{"compound": "Al4BaSr", "space_group": "Imm2, #44", "method": "r2SCAN meta-GGA", "(ρλ)_max (worst transport axis) [×10⁻¹⁶ Ω m²]": 105}
{"compound": "RhAu2Zn", "space_group": "P4/mmm", "method": "r2SCAN meta-GGA", "L* value": 77, "CIELAB a* (+ red, − green)": 1, "CIELAB yellow-blue coordinate b*": 0.00, "chroma C*": 1}
{"compound": "Si2.611Te0.389N4", "space_group": "P63/m, #176", "system": "random solid solution", "method": "r2SCAN meta-GGA", "remark": "The cell didn't keep the structure that is given, since its atoms moved up to 1.3 Å from their sites, so its values are those of a distorted form", "mixing enthalpy ΔH_mix [meV per atom]": 132.3, "alloy interaction parameter [eV per shared site]": 2.735, "ρ_calc [g/cm³]": 3.86, "(V − V_Vegard)/V_Vegard [%]": -1.5}
{"compound": "Be3Mn", "space_group": "Pmm2, #25", "method": "r2SCAN meta-GGA", "elastic shear modulus [GPa]": 145, "elastic modulus [GPa]": 301}
{"compound": "Ga2Te2Se", "space_group": "Cc", "method": "r2SCAN+rVV10 shifted to the HSE06 gap", "zero-frequency electronic refractive index": 2.93, "high-frequency dielectric constant ε_∞": 8.60, "n(589 nm)": 3.43, "Δn(λ → ∞)": 0.174, "refractive-index anisotropy at 589 nm": 0.362, "photon energy at which the direct absorption coefficient reaches 1 μm⁻¹ [eV]": 1.57}
{"compound": "Cl2CrHg", "space_group": "C2/m, #12", "method": "r2SCAN+U+rVV10", "convex hull distance ΔE_hull [meV per atom]": 58, "ρ_calc [g/cm³]": 5.32, "formation energy per atom including spin-orbit coupling [eV per atom]": -0.938}
{"compound": "Fe4Pd3Pt", "space_group": "I4/mmm, #139", "method": "EAM (force field)", "V/N [Å3/atom]": 13.2}
{"compound": "Cs2CaIBr3", "space_group": "Immm", "method": "r2SCAN+rVV10", "hole effective mass along b [mₑ]": 2.4, "hole effective mass along a [mₑ]": 16, "m_h* along c [mₑ]": 34}